DFT results

- NpNa2Se3 (space group C2/m): r²SCAN+rVV10 cell volume V (24 atoms) 615.4 Å³, volume per atom 25.64 Å³
- Fe3Y2LaSi6 (space group C2/m): DFT-r2SCAN conventional cell volume (24 atoms) 405.1 Å³, volume per atom 16.88 Å³
- Mg30CdCoO32 (space group P4/mmm): r²SCAN+U volume of the conventional unit cell 604.8 Å³, number of formula units Z 1
- half-Heusler PdScSb: DFT-r2SCAN unit cell volume (Z = 4) 255.7 Å³, volume per atom 21.31 Å³
- Ag2K4Te (space group R-3m): DFT-HSE06 conventional cell volume (hexagonal axes, 21 atoms) 930.5 Å³, volume per atom 44.31 Å³
- GeSi7 (space group R-3m): DFT-HSE06 unit cell volume (hexagonal axes) 981.1 Å³, number of atoms in the cell 48
- IrTiGe (space group P-6m2): DFT-PBEsol volume of the unit cell 44.20 Å³, number of atoms in the cell 3, volume per atom 14.73 Å³
- Fe2VHf (space group Fm-3m): DFT-PBEsol cell volume 210.6 Å³, number of atoms in the cell 16
- Ti6ZrHfO16 (space group Pmmm): DFT-r2SCAN cell volume V 263.8 Å³, number of atoms in the cell 24
- Mg5S2Te3 (space group I-4m2): r²SCAN+D4 cell volume 569.2 Å³, number of formula units Z 2, volume per atom 28.46 Å³
- Y3K9Si12O32F2 (space group P-1): DFT-r2SCAN unit cell volume (Z = 1) 873.5 Å³
- rock salt titanium monoxide: r²SCAN+rVV10 volume of the unit cell 78.24 Å³, number of formula units Z 4
- Co3B (space group Pnma): DFT-r2SCAN conventional cell volume (Z = 4) 147.8 Å³
- Ga4PAs2Sb (space group I-4): r²SCANh unit cell volume (16 atoms) 373.0 Å³
- Hf4ScN5 (space group R-3m): DFT-r2SCAN unit-cell volume (hexagonal axes, Z = 3) 346.2 Å³, volume per atom 11.54 Å³
- α-lead(IV) oxide (space group Pbcn): PET-OMat-S (machine-learned potential) conventional cell volume 172.7 Å³, number of atoms in the cell 12
- Na2SiS3 (space group Cmc2_1): r²SCAN+D3(BJ)-ATM conventional cell volume 561.5 Å³, number of atoms in the cell 24
- Zn2PdHf (space group P4/mmm): DFT-HSE06 volume of the unit cell 66.45 Å³, number of atoms in the cell 4
- CrNiMg6O8 (space group P4/mmm): r²SCAN+U cell volume V 150.6 Å³, number of atoms in the cell 16, volume per atom 9.410 Å³
- As2Sb2S3 (space group R-3m): rVV10 unit cell volume (hexagonal axes) 510.9 Å³, number of atoms in the cell 21
- Ag3CuHf2Sc2 (space group I4mm): DFT-PBEsol unit cell volume (16 atoms) 295.9 Å³
- In2S3 (space group C2/m): MACE-MPA-0+D3(BJ) (machine-learned potential) cell volume (Z = 4) 534.7 Å³
- AgCuBa2N (space group P4/mmm): optB88-vdW unit-cell volume (Z = 1) 124.2 Å³
- Al2SeO6 (space group P42/mnm): DFT-HSE06 unit cell volume 158.6 Å³, number of formula units Z 2, volume per atom 8.810 Å³